Simulation summary

According to r²SCAN, TiAl [I41/amd] has a CIELAB lightness L* of 79, a CIE 1976 a* coordinate of -3, a CIELAB b* of 3 and a chroma C* of 5.
At the r2SCAN+U level, CsPuVI6 [P312] shows a principal EFG component V_zz at the Cs site of -4.26 ×10²¹ V/m², an EFG asymmetry parameter η at the Cs site of 0.07, an unsigned quadrupole coupling constant (QCC) of Cs of 0.354 MHz, a max. NQR freq. (Cs) of 0.076 MHz, a principal EFG component V_zz at the V site of -0.195 ×10²¹ V/m² and an EFG asymmetry parameter η at the V site of 0.77.
At the r2SCAN+rVV10 level, K2ZnTiSe4 (potassium zinc titanium selenide) [I-4] shows an in-plane (ab) electron effective mass of 1.0 m₀ and an electron effective mass m_e* along the c direction of 1.0 m₀.
At the r2SCAN+rVV10 level, platinum dioxide (PtO2) [R-3m] shows a C11 of 378 GPa, a C12 of 111 GPa, a C13 of 33.3 GPa, a C33 of 62.6 GPa, a C44 of 16.3 GPa and a C14 of -3.3 GPa.
According to HSE, a (110) slab of ZnIn2SnSb4 (zinc indium tin antimonide) [I-42m] (top layer Sb, then 2 In, from the bulk band edges) has a surface IP of 4.74 eV.
At the r2SCAN+rVV10 and r2SCAN level, La3CuGeSe7 [P63] shows a peak center of the strongest Raman line of 207 cm-1, a percent area of the most intense Raman band of 46, a Raman scattering efficiency of the most intense mode of 3400 ×10⁻⁹ per cm per sr, a Raman scattering efficiency dS/dΩ summed over all modes of 7400 ×10⁻⁹ per cm per sr and an average electronic dielectric constant of 7.98.
At the r2SCAN shifted to the HSE06 gap level, KH [Fm-3m] shows an energy at which direct absorption first reaches 10 per micrometre of 4.59 eV, an absorption coefficient at 589 nm from direct transitions of 0.00 per μm and an ideal solar cell efficiency for a 0.5 μm thick absorber with direct absorption only of 0.0 %.
According to r2SCAN+rVV10, Sb3Te [Pmm2] has a density of states at the Fermi energy of 0.51 per eV per atom.